Ge3As2P (C2/m), (20-1) surface, ending in P over 2 As by r2SCAN+rVV10 → cleavage energy 20.9 meV/Å^2, half the trace of the surface stress tensor (tensile positive) 0.4 N/m